At the GAM level, hexagonal ordered Ba0.25Sr0.75GaSi (space group P-6m2, No. 187) shows a calculated E_g of 0.00 eV.

At the r²SCAN-L level, Sc3Pd2Zn (space group P4/mmm) shows a calculated E_g of 0.00 eV.

According to r²SCAN+U, orthorhombic YCrGeO5 (space group Pbam, No. 55) has a calculated E_g of 3.44 eV.

According to HSE06 hybrid DFT, tetragonal KLiCdS2 (space group I-4m2, No. 119) (on the lattice of KLiZnS2) has a calculated E_g of 3.36 eV.

At the r2SCAN meta-GGA level, BaW2O4(AsO4)2 (space group P21/c) shows a calculated E_g of 3.86 eV.

According to M06, hexagonal BaAgP (space group P-6m2, No. 187) (-4.5% uniaxial strain along [0001], other dimensions held) has a calculated E_g of 1.45 eV.

According to RPBE, rock-salt YbSe (space group Fm-3m, No. 225) has a calculated E_g of 0.00 eV. Measurements on it find an optical gap of 1.5 eV (optical absorption).

At the BEEF-vdW level, monoclinic Nb6AlIn2C3 (space group Cm, No. 8) shows a calculated E_g of 0.00 eV.